First-principles data

Task: estimate the DFT-PBEsol result for InAuPdGe (P3m1, No. 156).
Answer: min. optical phonon freq. at Γ (imag. as negative) 78.93 cm-1

Q: What does MACE-MPA-0 (machine-learned potential) give for ordered Nb0.5Ta0.5N (P-3m1, No. 164)?
A: The min. optical phonon freq. at Γ (imag. as negative) is 128.4 cm-1.

Task: estimate the DFT-PBEsol result for Hf2TaNbC4 (P4/mmm, No. 123).
Answer: min. optical phonon freq. at Γ (imag. as negative) 116.9 cm-1, ab-plane electron-phonon resistivity at 300 K 18.52 micro-ohm cm, c-axis ρ_e-ph at 300 K 23.09 micro-ohm cm, λ 0.545 and electron MFP at 300 K 6.598 nm

Task: estimate the DFT-PBEsol result for AgAl (P2/m).
Answer: min. optical phonon freq. at Γ (imag. as negative) 67.84 cm-1

Q: What does r²SCAN+D3(BJ) give for Hf2ZrS6 (P-3m1, No. 164) (+0.75% uniaxial strain parallel to [1-100])?
A: The min. optical phonon freq. at Γ (imag. as negative) is 20.20 cm-1, the mean high-frequency relative permittivity is 7.658 and the mean long-wavelength refractive index is 2.767.

Q: What does Stillinger-Weber (force field) give for ZnSe (biaxial ε_∥ = +1.6%, (001) plane)?
A: The min. optical phonon freq. at Γ (imag. as negative) is 331.3 cm-1.

Q: What does DFT-PBEsol give for ordered Hf0.5Ti0.5C (P4/nmm, No. 129)?
A: The min. optical phonon freq. at Γ (imag. as negative) is 127.3 cm-1, the ab-plane electron-phonon resistivity at 300 K is 21.79 micro-ohm cm, the c-axis ρ_e-ph at 300 K is 18.00 micro-ohm cm, the λ is 0.205 and the electron MFP at 300 K is 17.56 nm.

Task: estimate the SevenNet-l3i5 (machine-learned potential) result for Pt2Si (I4/mmm) (remark: doubtful: this method may have relaxed the cell to another structure than the given one).
Answer: min. optical phonon freq. at Γ (imag. as negative) 127.3 cm-1

Task: estimate the DFT (LDA) result for hexagonal close-packed Ag (external pressure of 4.5 GPa).
Answer: min. optical phonon freq. at Γ (imag. as negative) 69.49 cm-1

Q: What does DFT-PBEsol give for half-Heusler LiAlSi (biaxial ε_∥ = -2%, (110) plane)?
A: The min. optical phonon freq. at Γ (imag. as negative) is 351.8 cm-1.

Task: estimate the DFT-PBEsol result for KBiS2 (R-3m).
Answer: min. optical phonon freq. at Γ (imag. as negative) 73.19 cm-1, lattice thermal conductivity (κ_xx + κ_yy + κ_zz)/3 at 300 K 2.095 W m-1 K-1, κ_L perpendicular to c at 300 K 2.450 W m-1 K-1 and average lattice thermal conductivity of the isotopically pure crystal at 300 K 2.099 W m-1 K-1

Q: What does PET-OMat-S (machine-learned potential) give for ordered InP0.5As0.5 (R-3m, No. 166)?
A: The min. optical phonon freq. at Γ (imag. as negative) is 39.37 cm-1.

Task: estimate the DFT-PBEsol result for half-Heusler LiZnAs.
Answer: min. optical phonon freq. at Γ (imag. as negative) 183.2 cm-1, lattice thermal conductivity (κ_xx + κ_yy + κ_zz)/3 at 300 K 6.481 W m-1 K-1 and average lattice thermal conductivity of the isotopically pure crystal at 300 K 6.631 W m-1 K-1

Q: What does PET-OMAD-S (machine-learned potential) give for AlWCN (P3m1, No. 156)?
A: The min. optical phonon freq. at Γ (imag. as negative) is 109.7 cm-1.

Q: What does SevenNet-l3i5 (machine-learned potential) give for CaGaO (P4/nmm)?
A: The min. optical phonon freq. at Γ (imag. as negative) is 71.09 cm-1.

Task: estimate the DFT (LDA) result for Ru (external pressure of 9 GPa).
Answer: min. optical phonon freq. at Γ (imag. as negative) 206.5 cm-1

Task: estimate the MACE-MPA-0 (machine-learned potential) result for ScTaO4 (I-4m2, No. 119).
Answer: min. optical phonon freq. at Γ (imag. as negative) 93.33 cm-1

Q: What does DFT-PBEsol give for LiMgAs (F-43m, No. 216) (external pressure of 20 GPa)?
A: The min. optical phonon freq. at Γ (imag. as negative) is 354.9 cm-1, the lattice thermal conductivity (κ_xx + κ_yy + κ_zz)/3 at 300 K is 58.10 W m-1 K-1 and the average lattice thermal conductivity of the isotopically pure crystal at 300 K is 59.45 W m-1 K-1.

Q: What does LAK give for CdTe (biaxial ε_∥ = -2%, (001) plane)?
A: The min. optical phonon freq. at Γ (imag. as negative) is 129.6 cm-1.

Q: What does DFT-r2SCAN give for Ta2WCu (P4/mmm, No. 123)?
A: The min. optical phonon freq. at Γ (imag. as negative) is 98.40 cm-1, the ab-plane electron-phonon resistivity at 300 K is 35.74 micro-ohm cm, the c-axis ρ_e-ph at 300 K is 27.73 micro-ohm cm, the λ is 0.723 and the electron MFP at 300 K is 3.700 nm.

Task: estimate the DFT-PBEsol result for AuZn2 (Fm-3m, No. 225).
Answer: min. optical phonon freq. at Γ (imag. as negative) 144.3 cm-1

Q: What does DFT-PBEsol give for In2GaN3 (P-3m1, No. 164) ((0001) biaxial strain, ε_∥ = +3%, ε_⊥ = 0)?
A: The min. optical phonon freq. at Γ (imag. as negative) is -54.39 cm-1.

Task: estimate the DFT-PBEsol result for delafossite ScCuO2 (R-3m, No. 166).
Answer: min. optical phonon freq. at Γ (imag. as negative) 134.7 cm-1 and κ_L perpendicular to c at 300 K 15.38 W m-1 K-1

Task: estimate the EAM (force field) result for hcp Mg (P6_3/mmc, No. 194) (biaxial ε_∥ = +1%, (0001) plane).
Answer: min. optical phonon freq. at Γ (imag. as negative) 114.5 cm-1

Task: estimate the DFT-PBEsol result for cubic perovskite PbTiO3.
Answer: min. optical phonon freq. at Γ (imag. as negative) -150.2 cm-1

Q: What does DFT-PBEsol give for ordered Hf0.5Zr0.5O2 (R-3m, No. 166) (external pressure of 1.5 GPa)?
A: The min. optical phonon freq. at Γ (imag. as negative) is 109.0 cm-1.

Q: What does DFT-PBEsol give for a sheet of SnSe?
A: The min. optical phonon freq. at Γ (imag. as negative) is 19.26 cm-1.

Task: estimate the DFT-PBEsol result for PtCu (P4/mmm, No. 123) (external pressure of 6 GPa).
Answer: min. optical phonon freq. at Γ (imag. as negative) 181.0 cm-1

Q: What does DFT-PBEsol give for TiRuAgGa (I-4m2, No. 119)?
A: The min. optical phonon freq. at Γ (imag. as negative) is 103.7 cm-1.

Q: What does DFT-PBEsol give for alpha-Ti (remark: doubtful)?
A: The min. optical phonon freq. at Γ (imag. as negative) is 126.7 cm-1.

Task: estimate the PET-MAD-S 1.6 (machine-learned potential) result for TaNb2CN2 (P3m1, No. 156).
Answer: min. optical phonon freq. at Γ (imag. as negative) 120.2 cm-1

Q: What does DFT-PBEsol give for Pt2NBr (P-4m2, No. 115)?
A: The min. optical phonon freq. at Γ (imag. as negative) is 92.50 cm-1.